platinum zinc germanide Pt2Zn3Ge2 (No. 194)
functional: DFT (r2SCAN)
D(EF) with spin-orbit interaction: 0.25 per eV per atom

Y4PS3 (No. 139)
functional: DFT (r2SCAN)
resistivity–mean free path product along the worst axis: 23.5 ×10⁻¹⁶ Ω m²

lithium calcium vanadium fluoride LiCaVF6 (No. 149), at 300 K
functional: r2SCAN+U
lattice thermal conductivity along the a axis within a single 100 nm grain: 2.7 W/(m·K)
lattice thermal conductivity along the b axis within a single 100 nm grain: 2.7 W/(m·K)
intragranular κ_lat along the c axis (grain size 100 nm): 3.1 W/(m·K)

Ti2CrZn (P4/mmm)
functional: r2SCAN+rVV10
ΔHf: -0.08 eV/atom

GaP (110)/AlGaAs2 (112) [zincblende (110)] interface, fit 2
functional: r2SCAN+rVV10
remark: not checked against measurements
valence-band edge of GaP above that of AlGaAs2: -0.27 eV
conduction-band edge of GaP above that of AlGaAs2: 0.13 eV

C6H18Cl4MnN2 (P21/c)
functional: r2SCAN+rVV10
calculated direct band gap: 3.69 eV

WSi3C4 (No. 38), -3% biaxial strain in the (001) plane
functional: hybrid DFT (HSE06)
average DOS within approximately ±0.2 eV of the Fermi level: 0.119 states/eV per atom
energy relative to the unstrained structure: 25.02 meV/atom
average of the two in-plane principal stresses (tension taken as positive): -12.57 GPa

intermetallic Ru2Al3 (No. 139), substitutional Fe on the Al site (next to 6 Al and 8 Ru), 1 in 15
functional: SevenNet-0 (machine-learned potential)
substitutional energy: 1.82 eV

NiTe2/WSi2N4 monolayer contact
functional: r2SCAN+rVV10
energy per unit area to separate the interface into unrelaxed slabs: 0.286 J m-2
interlayer distance: 3.55 Å
work function Φ of the contact: 4.67 eV
VL shift on addition of the two-dimensional layer: -0.234 eV

PtNiCu2 (I-4m2)
functional: DFT (PBEsol)
ΔHf: -0.06 eV/atom

cubic Pt3Al
functional: DFT (r2SCAN)
unscreened Drude plasma frequency ħω_p: 4.75 eV
energy of the lowest-lying plasmon: 18.88 eV
solar absorptance of an opaque sample: 41 %
visible light transmittance of a 10 nm film: 11 %
average imaginary part of the interband relative permittivity (800–2500 nm): 20

scandium molybdenum arsenide Sc6MoAs2 (No. 189)
functional: PET-OMAD-S (machine-learned potential)
cell volume per atom: 19.8 Å3/atom